Simulation summary

We ran r2SCAN on NiAu2Si in I-4m2 and found that its lowest optical phonon at the zone centre (negative if imaginary) is -133.9 cm⁻¹.

We ran r2SCAN on W2RhPt2 in C2/m and found that its mean interband ε2 from 800 to 2500 nm is 59.

We ran rev-vdW-DF2 on TiWS₂Se₂ in P3m1 (lattice parameters set to WZrS₂Se₂ values) and found that its density of states within about 0.2 eV of the Fermi level is 0.401 states/eV per atom.

We ran r2SCAN on Cu₄O₉P₂ in Pnma and found that its effective density of valence states at 300 K is 7.1e+20 per cm³, its distance to the next valence band of its spin is 0.01 eV and its distance to the valence top of the other spin is 0.01 eV.

When PuSr₂CsCl₈ in Pmmm is calculated with r2SCAN+rVV10, the effective density of valence states at 300 K is 6e+20 per cm³, the distance to the next valence band of its spin is 0.23 eV and the distance to the valence top of the other spin is 1.23 eV.

We ran r2SCAN on Sb2P5O16 in Pc and found that its net spin moment (with spin-orbit coupling) is 1.00 μB per formula unit.

We ran r2SCAN+rVV10 on PaBa₂P₃ in C2/m and found that its mean electron effective mass is 0.63 m_e.

We ran PBEsol on Ga₃AlNiCe in Cmcm (lattice parameters set to CeNiAlSi₃ values) and found that its density of states within about 0.4 eV of the Fermi level is 1.208 states/eV per atom.

When Zn₃MgSe₄ in P4̄3m is calculated with r2SCAN shifted to the HSE06 gap, the direct absorption at 589 nm is 0.00 per μm and the efficiency of an ideal solar cell 0.5 μm thick by direct absorption is 9.2 %.

When LaTaO4 in Pbca is calculated with HSE06, the calculated band gap is 4.76 eV.

We ran r2SCAN+rVV10 on SrSiN₂ in P2₁/c and found that its net magnetic moment is 0.00 μB/atom.

We ran r2SCAN+rVV10 on Y₂Se₃ in P2₁/m and found that its volume is 28.9 Å³/atom.

We ran r2SCAN on RhK₂Rb₂O₄ in C2/m and found that its mean Bader charge (Rb) is 0.82 e, its mean Bader charge (K) is 0.82 e, its mean Bader charge (Rh) is 1.26 e and its mean Bader charge (O) is -1.14 e.

We ran r2SCAN on Sn₃MgBa in I4̄m2 and found that its states at Fermi level with spin-orbit coupling is 0.26 per eV per atom.

Experimentally, unstrained ZnGaInO4 (R-3m) has a band gap of 3.5 eV (single crystal). We ran HSE06 on ZnGaInO₄ in R3m (uniaxial strain ε = -1.5% along [11̄00]) and found that its calculated smallest direct gap is 2.974 eV.

When AlAuSc in P6̄2m is calculated with r2SCAN, the electrons per atom (filled shells, Sc 3d) is 1.8, the band centre from the Fermi level (filled shells, Sc 3d) is -2.14 eV, the electrons per atom (filled shells, Au 5d) is 9.5, the band centre from the Fermi level (filled shells, Au 5d) is -5.68 eV, the electrons per atom (filled shells, Al 3p) is 2.6 and the band centre from the Fermi level (filled shells, Al 3p) is -3.10 eV.

We ran r2SCAN on Fe₂MnV in P4/mmm and found that its interband ε2 (0.5 eV) is 40, its interband ε2 (0.75 eV) is 49, its interband ε2 (1 eV) is 60, its interband ε2 (1.25 eV) is 36, its interband ε2 (1.5 eV) is 28 and its interband ε2 (2 eV) is 28.

We ran r2SCAN on Cu₅Pd₄ in Immm and found that its formation energy is -0.09 eV/atom.

We ran r2SCAN+D3(BJ)-ATM on K2OsO2Br3Cl in Fmm2 and found that its volume is 25.6 Å³/atom.

We ran vdW-DF3-opt2 on Si₃C in P4̄m2 ((001) in-plane biaxial strain of -0.8%) and found that its density of states within about 0.2 eV of the Fermi level is 0.143 states/eV per atom, its energy relative to the unstrained cell is 1.453 meV/atom and its mean in-plane stress, positive in tension is -1.799 GPa.

When SbSeBr in P63mc is calculated with r2SCAN+D3(BJ), the lowest optical phonon at the zone centre (negative if imaginary) is 20.98 cm⁻¹.

We ran r2SCAN on AlPd₂Y in P6₃/mmc and found that its density is 7.30 g/cm³, its energy above competing phases is -9 meV/atom, its cohesive energy is 4.94 eV/atom and its states at Fermi level is 0.54 per eV per atom.

We ran r2SCAN+rVV10 with HSE06 band edges on a Cd-site vacancy in BeCd₃Se₄ in P4̄3m (remark: further charges may be stable) and found that its zero phonon line (electron capture at charge -1) is 1.00 eV, its relaxation energy (electron capture at charge -1) is 0.41 eV, its mean phonon energy (electron capture at charge -1) is 27 meV, its lower bound on the Huang Rhys factor (electron capture at charge -1) is 15.2, its classical barrier to nonradiative capture (electron capture at charge -1) is 0.21 eV and its emission peak if radiative (electron capture at charge -1) is 0.59 eV.

When MnRa₂Br₆ in P2₁/c is calculated with r2SCAN+U+rVV10 shifted to the HSE06 gap, the refractive index at long wavelengths is 1.87, the electronic permittivity is 3.48, the refractive index at 589 nm is 1.90, the birefringence at long wavelengths is 0.018, the birefringence at 589 nm is 0.019 and the Abbe number is 34.

When AgYSe₂ in C2 is calculated with rSCAN (remark: doubtful: it includes the strain energy of another functional's geometry), the formation energy is -1.42 eV/atom.

We ran r2SCAN on Zr6RhBi in Pm-3 and found that its plasma frequency is 3.05 eV, its rms Fermi velocity is 2.60 ×10⁵ m/s and its resistivity times mean free path is 15.0 ×10⁻¹⁶ Ω m².

We ran PBEsol+SOC on DyZnSi in P-6m2 and found that its net magnetic moment is 1.58 μB/atom.

We ran PET-OMat-S (machine-learned potential) on ZrKTe₂ in R3m and found that its elastic constant C44 is 20.08 GPa, its Poisson's ratio (Hill average) is 0.271, its longitudinal speed of sound in a polycrystal is 3.355 km/s, its transverse speed of sound in a polycrystal is 1.881 km/s and its elastic Debye temperature is 196.3 K.

We ran r2SCAN+U on MnAg₃F₆ in P2₁/c and found that its magnetisation is 0.34 T.

We ran r2SCAN on Ru₆Zr₅Hf in Immm and found that its volume is 17.2 Å³/atom.

When WBi₂O₆ in Pca2₁ is calculated with r2SCAN, the highest phonon frequency is 985 cm-1, the mean phonon frequency is 325 cm-1, the Debye temperature of the mean phonon frequency is 623 K, the widest phonon gap is 9 cm-1, the zero point energy is 60.4 meV/atom and the isochoric specific heat at 298 K is 0.254 J/(g K).

When GdLi₃As₂ in P3̄m1 is calculated with r2SCAN, the nearest neighbours (Li–As) is 2.55 Å, the nearest neighbours (Li–Li) is 2.64 Å and the nearest neighbours (Gd–As) is 3.00 Å.